Crystal & Space group & Functional & Remark & Result \\
\hline
NbP₂ & C2/m & r²SCAN+D3(BJ)-ATM & - & unit-cell volume 190.9 Å³; number of formula units Z 4 \\
PtAcSi & I4₁md & DFT (r2SCAN) & - & unit-cell volume (Z = 4) 285.5 Å³ \\
MnCl₃ & R3̄ & r²SCAN+rVV10 & - & unit-cell volume (hexagonal axes) 542.7 Å³; number of atoms in the cell 24 \\
TaGe & F4̄3m & DFT-PBE & - & unit-cell volume (8 atoms) 200.5 Å³ \\
TaPb₂O₄ & I4/mmm & DFT (r2SCAN) & - & unit-cell volume 213.2 Å³; number of formula units Z 2 \\
AlTiTaO6 & P42nm & DFT-PBEsol & - & unit-cell volume 185.5 Å³; number of atoms in the cell 18 \\
Na5NpO6 & C2/m & PBEsol+D3(BJ)+SOC & - & unit-cell volume 293.7 Å³; number of formula units Z 2 \\
6R-TaS₂ & - & r²SCAN+rVV10 & - & unit-cell volume (hexagonal axes) 348.3 Å³; number of atoms in the cell 18 \\
M'-type TaDyO₄ & - & PET-OMat-S (machine-learned potential) & - & unit-cell volume (12 atoms) 150.9 Å³; volume per atom 12.57 Å³ \\
MgYGe & I4/mmm & DFT (r2SCAN) & - & unit-cell volume 266.8 Å³; number of atoms in the cell 12; volume per atom 22.23 Å³ \\
BiAsSe₃ & R3m & HSE06+D3 & - & unit-cell volume (hexagonal axes, 15 atoms) 386.9 Å³ \\
Ga₂Sc₄N & I4/mmm & PET-MAD-S 1.6 (machine-learned potential) & - & unit-cell volume 264.8 Å³; number of atoms in the cell 14; volume per atom 18.91 Å³ \\
Ga₃Co & P4/mmm & PET-OMat-S (machine-learned potential) & - & unit-cell volume 61.68 Å³; number of atoms in the cell 4 \\
Fe₂U₃C₅ & I4/mmm & DFT (r2SCAN) & - & unit-cell volume (20 atoms) 248.8 Å³ \\
Pu₃NaK₄O₁₂ & Im3̄m & DFT (r2SCAN) & - & unit-cell volume 620.0 Å³; number of formula units Z 2 \\
Co₂ScP₂ & I4/mmm & DFT (r2SCAN) & - & unit-cell volume 126.7 Å³; number of formula units Z 2; volume per atom 12.67 Å³ \\
Sr₅N₂Se₂ & C2/m & DFT-PBEsol & - & unit-cell volume 460.6 Å³; number of formula units Z 2; volume per atom 25.59 Å³ \\
FeTaO4 & P2/c & r²SCAN+U+rVV10 & - & unit-cell volume 132.2 Å³; number of formula units Z 2; volume per atom 11.02 Å³ \\
SnVTi & I4/mmm & DFT (r2SCAN) & - & unit-cell volume (12 atoms) 212.6 Å³; volume per atom 17.72 Å³ \\
cubic ZrBaO₃ & Pm3̄m & DFT (r2SCAN) & - & unit-cell volume (5 atoms) 74.36 Å³ \\
Au4Al5Ga3 & P-43m & SevenNet-l3i5 (machine-learned potential) & - & unit-cell volume 228.5 Å³; number of formula units Z 1 \\
LiCd2GaSe3S & P1 & PET-OMat-S+D3(BJ) (machine-learned potential) & - & unit-cell volume 396.3 Å³; number of formula units Z 2 \\
C3Si & Pmma & hybrid DFT (HSE06) & - & unit-cell volume (Z = 2) 63.37 Å³ \\
Al₂Fe₂As₂O₉ & Pbam & PBE+U & - & unit-cell volume 384.0 Å³; number of formula units Z 2; volume per atom 12.80 Å³ \\
CoNiSi₄ & R3̄m & PET-OMat-S (machine-learned potential) & - & unit-cell volume (hexagonal axes) 233.2 Å³; number of atoms in the cell 18 \\
anosovite-type Ta₃N₅ & - & DFT-PBEsol & - & unit-cell volume 406.7 Å³; number of formula units Z 4 \\
Zr₆CBi & R3̄ & SevenNet-0 (machine-learned potential) & - & unit-cell volume (hexagonal axes, 24 atoms) 525.3 Å³ \\
LaSc2F3At6 & Cm & rVV10 & - & unit-cell volume (Z = 2) 704.4 Å³ \\
Rh₃W & I4/mmm & HSEsol & - & unit-cell volume (16 atoms) 217.7 Å³ \\
NbTiN₂ & P6₃/mmc & DFT (r2SCAN) & - & unit-cell volume 80.72 Å³; number of atoms in the cell 8; volume per atom 10.09 Å³ \\
C₂H₂Cl₄ & P2₁/c & r²SCAN+rVV10 & - & unit-cell volume 1112 Å³; number of atoms in the cell 64 \\
TiAgAl & I4mm & EAM (force field) & doubtful: it relaxed to a cell whose proportions differ from the given one's by over 8% & unit-cell volume (Z = 2) 104.7 Å³; volume per atom 17.45 Å³ \\